Simulation summary

* Cr1 P1 Se4 [P1̄, triclinic]: r2SCAN+rVV10 V/N 25 A^3/atom
* In3 Ni1 Pt2 Y3 [P6̄2m, hexagonal]: DFT (r2SCAN) intensity reflection coefficient at 450 nm 49 %, intensity reflection coefficient at 550 nm 56 %, intensity reflection coefficient at 633 nm 49 %, intensity reflection coefficient at 650 nm 47 %
* 4H-SiC, carbon-on-silicon antisite neighboring a carbon-on-silicon antisite: hybrid DFT (HSE06) Eb (positive means attraction) for Fermi energy at the valence band edge 0.29 eV, Eb (positive means attraction) for Fermi energy at mid-gap -0.10 eV, Eb (positive means attraction) for Fermi energy at the conduction band edge -0.10 eV, Eb (positive means attraction) for neutral pair from neutral constituents -0.10 eV
* Cd1 O6 S1 Ti1 [P3̄1c, trigonal]: PET-MAD-S 1.6 (machine-learned potential) V/N 11 A^3/atom
* La1 Rb1 S3 Zn1 [Cmcm, orthorhombic]: r2SCAN+rVV10 VB1–VB2 splitting 0.00 eV
* C16H10Fe4O12S4 [P-1]: hybrid DFT (HSE06) calculated Eg 3.3 eV
* Ni1 Pd6 Sr2 [R3̄m, rhombohedral]: DFT (r2SCAN) highest magnetic moment on any atom 1.00 μB, magnetisation μ0M 0.10 T, absolute value of the spin polarization at EF 15 %, lowest energy among non-FM spin configurations, referenced to FM 5 meV per magnetic atom
* Mo6 Ta1 Ti1 [P4/mmm, tetragonal]: DFT (r2SCAN) imaginary part of the dielectric constant due to interband transitions at 3 eV 21, imaginary part of the dielectric constant due to interband transitions at 5 eV 20
* AgAu2Zn2 [C2/m]: DFT (r2SCAN) G 29.1 GPa, E-modulus 80.9 GPa, Poisson ratio 0.39, density 13.1 g/cm³, bulk modulus under hydrostatic loading 123 GPa, universal elastic anisotropy (AU) 2.3
* Au4 Bi1 Sb1 Sn2 [I4/mmm, tetragonal]: DFT (r2SCAN) reflectance dip wavelength 630 nm, dip reflectance 78 %
* As1 Bi1 Hf1 Zr1 [P6̄m2, hexagonal]: DFT (r2SCAN) number of 6p electrons per bismuth atom in filled states 3.6, occupied Bi 6p band centre relative to EF -2.93 eV, number of 4s electrons per arsenic atom in filled states 1.5, occupied As 4s band centre relative to EF -12.12 eV, number of 4p electrons per arsenic atom in filled states 3.7, occupied As 4p band centre relative to EF -4.25 eV
* Ga2GeSe [I-42d]: DD-RSH-CAM with spin-orbit coupling calculated DD-RSH-CAM direct–fundamental gap difference Eg,dir − Eg 0.00 eV